Simulation summary

[r2SCAN meta-GGA] Ti3CdC2 MAX phase: shear modulus = 89.6 GPa, E = 224 GPa
[r2SCAN+rVV10] Ba3CaTe2S3 (P63/m): shear modulus = 15 GPa, E = 38 GPa
[r2SCAN meta-GGA] A15 Nb3Rh: shear modulus = 94.4 GPa, E = 247 GPa, Poisson ratio (ν) = 0.31, theoretical density = 9.29 g/cm3, bulk modulus (K) = 213 GPa, universal anisotropy index A^U = 0.62
[r2SCAN meta-GGA] VMoPd4 (Pmmm): shear modulus = 92.3 GPa, E = 241 GPa, Poisson ratio (ν) = 0.31, theoretical density = 10.8 g/cm3, bulk modulus (K) = 208 GPa, universal anisotropy index A^U = 0.87